* Hf₂RuPd (space group Fm-3m, #225): DFT-PBEsol C44 67.91 GPa, polarization-averaged intraband plasma energy 5.734 eV, (ρλ)_avg over directions 8.236 10⁻¹⁶ Ω m², Poisson's ratio νH in the Hill approximation 0.402, aggregate compressional wave velocity VP 4.185 km/s, shear sound speed (polycrystalline) 1.692 km/s
* Zn(NH3)CO3 (space group Pna21), Li on Zn's site, in equilibrium with the phases into which the crystal would decompose: r2SCAN+rVV10 with HSE06 band edges (remark: further charges may be stable) defect formation energy E^f for a mid-gap Fermi level 1.19 eV
* RbAg₂YCl₆ (space group R3, #146): r2SCAN+rVV10 Rb 4p electron count per atom (filled states) 6.0, Rb 4p-band center vs. VBM (occupied states) -9.84 eV, Ag 4d electron count per atom (filled states) 9.9, Ag 4d-band center vs. VBM (occupied states) -1.95 eV, Y 4d electron count per atom (filled states) 1.6, Cl 3p electron count per atom (filled states) 5.6
* AgBeF₃ (space group C2/c, #15): DFT-HSE06 calculated min. direct gap 4.32 eV, calculated band-gap energy (incl. SOC) 4.15 eV
* Cu₆TaNbS₈ (space group P-4m2, #115), positive charge carriers (holes): r2SCAN + spin-orbit coupling Seebeck coefficient α for a doping density of 1e+18/cm³ at room temperature 568 μV/K, Seebeck coefficient α for a doping density of 1e+19/cm³ at room temperature 374 μV/K, Seebeck coefficient α for a doping density of 1e+20/cm³ at room temperature 206 μV/K, Seebeck coefficient α for a doping density of 1e+21/cm³ at room temperature 77 μV/K
* Mg2NiO3 (space group C2/m), at 600 K: r2SCAN+U 50% thermal conductivity accumulation frequency at 100 nm grain size 149 cm^-1, 90% thermal conductivity accumulation frequency at 100 nm grain size 390 cm^-1
* LaAuCd (space group P-62m): DFT-r2SCAN real part of the relative permittivity at 633 nm -9.2, optical dielectric constant (imaginary part, 633 nm) 19
* Y₂Cu₆Zn (space group P-3m1, #164): DFT-r2SCAN CIE 1976 lightness 84, redness (a*) 1, b* coordinate in CIELAB colour space 9, C* 9
* K₂Ba(CO₃)₂ (space group R-3m, #166): DFT-r2SCAN electron effective mass m* 0.75 m_e
* Ag6SiO4(SO4) (space group I41/amd), (100) surface: DFT-r2SCAN surface energy σ 0.54 J/m^2
* NiCo₈S₈ pentlandite: DFT-r2SCAN orbital-resolved DOS at EF for Ni 3d (eV⁻¹ per Ni atom) 0.35, orbital-resolved DOS at EF for Co 3d (eV⁻¹ per Co atom) 0.59, orbital-resolved DOS at EF for S 3p (eV⁻¹ per S atom) 0.16
* SnZnTe₂ (space group P3m1, #156): DFT-HSE06 calculated E_gap 0.54 eV
* Ti₂NiIr₂AgAl₂ (space group P-4m2, #115), 193Ir Mössbauer parameters: DFT-r2SCAN ⟨δ⟩ relative to Ir metal 1.24 mm/s
* MnBr₂Cl₂ (space group C2/c, #15): r2SCAN+U+rVV10 cell volume per atom 29.1 Å³ per atom
* DyNiSb (space group F-43m, #216), free carriers (electrons): r2SCAN + spin-orbit coupling (remark: The undoped crystal's own electrons and holes change the coefficient by 10 μV/K or more up to 10¹⁹ per cm³ at 600 K and up to 10²⁰ at 900 K, and the second set's often at heavier doping and lower temperature too. Those values, of which some even have their sign reversed, hang on the gap, and on giving electrons and holes the same relaxation time. In the DFT code and without spin-orbit coupling, HSE06 gives these bands a gap of 0.45 eV) Seebeck coefficient α for a doping density of 1e+18/cm³ at 900 K 15 μV/K, Seebeck coefficient α for a doping density of 1e+19/cm³ at 900 K -74 μV/K, Seebeck coefficient α for a doping density of 1e+20/cm³ at 900 K -302 μV/K, Seebeck coefficient α for a doping density of 1e+21/cm³ at 900 K -148 μV/K
* Hf₅Cu₃ (space group P4/mmm, #123): DFT-r2SCAN small-sphere absorption in water over the 400–700 nm range 14 μm²/μm³, small-sphere absorption in water over the 700–1350 nm range 5.8 μm²/μm³
* Nb₂MoFe (space group P4/mmm, #123): r2SCAN + spin-orbit coupling Nb orbital moment for magnetization along the c axis -0.008 μB, Fe orbital moment for magnetization along the c axis 0.055 μB, orbital moment per Fe atom (M ∥ a) 0.053 μB
* Al₅N₂P₃ (space group R3m, #160), uniaxial [11-20] strain of -1.6%: DFT-r2SCAN lowest optical phonon frequency at Γ (imaginary shown as negative) 77.75 cm^-1
* Ir₂B (space group P6₃/mmc, #194): DFT-r2SCAN crystallographic density Dx 18.49 g cm⁻³, ⟨dNN⟩ 2.174 Å, a 2.764 Å, c 10.73 Å, mean Ir-site bond distance (CN = 3) 2.174 Å
* Tl₂BiP₂S₇ (space group C2/c, #15): r2SCAN+rVV10 c-axis hole mass mh,c 1.3 m_e, effective mass of holes in the b direction 4.3 m_e, effective hole mass mh along the reciprocal axis a* 26 m_e
* bismuth metasilicate (Bi₂SiO₅) (space group C2/c, #15): DFT-r2SCAN 11 component of the elastic stiffness tensor in Voigt notation 68.5 GPa, 12 component of the elastic stiffness tensor in Voigt notation 7.5 GPa, 13 component of the elastic stiffness tensor in Voigt notation 44.6 GPa, 22 component of the elastic stiffness tensor in Voigt notation 136 GPa, 23 component of the elastic stiffness tensor in Voigt notation 29.0 GPa, 33 component of the elastic stiffness tensor in Voigt notation 79.3 GPa
* Tb₂GeTaN₅ (space group Cmc2₁, #36): DFT-r2SCAN (remark: 4f levels left out) E_above_hull 0.0 meV atom⁻¹, crystallographic density Dx 9.75 g cm⁻³, energy of formation including the spin-orbit interaction -1.313 eV atom⁻¹
* Ca₂IrN₂ (space group I4/mmm, #139): DFT-r2SCAN maximum sphere-projected spin moment 0.19 μB
* TaSi (space group Cmcm, #63): optB88-vdW E_form -0.29 eV atom⁻¹